{"compound": "BiScWO6", "space_group": "P-31c", "method": "DFT (r2SCAN)", "E_hull [meV/atom]": 41, "energy of cohesion [eV per atom]": 5.97, "calculated density [g/cm³]": 7.41, "SOC-corrected formation energy [eV per atom]": -2.418}
{"compound": "Na3PSe3S", "space_group": "R3c", "method": "DFT (r2SCAN)", "E_hull [meV/atom]": 0.0, "energy of cohesion [eV per atom]": 3.09, "calculated density [g/cm³]": 3.22}
{"compound": "Cs2US2F2", "space_group": "C2/m", "method": "r²SCAN+rVV10", "E_hull [meV/atom]": 0.0, "energy of cohesion [eV per atom]": 4.81, "calculated density [g/cm³]": 5.17, "SOC-corrected formation energy [eV per atom]": -2.604}
{"compound": "MnAs2O4", "space_group": "P4_2/mbc", "method": "r²SCAN+U", "E_hull [meV/atom]": 18, "calculated density [g/cm³]": 4.20}
{"compound": "KAsTeO6", "space_group": "P312", "method": "DFT (r2SCAN)", "E_hull [meV/atom]": 0.0, "energy of cohesion [eV per atom]": 3.97, "calculated density [g/cm³]": 4.25, "SOC-corrected formation energy [eV per atom]": -1.401}
{"compound": "Na3PuCl8", "space_group": "P2", "method": "r²SCAN+rVV10", "E_hull [meV/atom]": 97, "energy of cohesion [eV per atom]": 3.36, "calculated density [g/cm³]": 2.94}
{"compound": "Cs2Pd3US6", "space_group": "Fmmm", "method": "r²SCAN+rVV10", "E_hull [meV/atom]": 0.0, "energy of cohesion [eV per atom]": 4.43, "calculated density [g/cm³]": 5.39, "SOC-corrected formation energy [eV per atom]": -1.152}
{"compound": "CsErTa6Cl18", "space_group": "P-31c", "method": "r²SCAN+rVV10", "remark": "4f levels left out", "E_hull [meV/atom]": 0.0, "calculated density [g/cm³]": 5.39, "SOC-corrected formation energy [eV per atom]": -1.833}
{"compound": "KYCuBr5", "space_group": "C2/c", "method": "r²SCAN+rVV10", "E_hull [meV/atom]": 52, "energy of cohesion [eV per atom]": 3.73, "calculated density [g/cm³]": 3.89}
{"compound": "ordered SrSe0.2S0.8", "space_group": "C2/m", "method": "r²SCAN+rVV10", "E_hull [meV/atom]": 5, "energy of cohesion [eV per atom]": 4.94, "calculated density [g/cm³]": 3.85}
{"compound": "MgNiCrO(PO4)2", "space_group": "Pnma", "method": "r²SCAN+U", "E_hull [meV/atom]": 52, "calculated density [g/cm³]": 3.61}
{"compound": "BaGa12O19", "space_group": "P6_3mc", "method": "DFT (r2SCAN)", "E_hull [meV/atom]": 0.0, "energy of cohesion [eV per atom]": 4.99, "calculated density [g/cm³]": 6.31}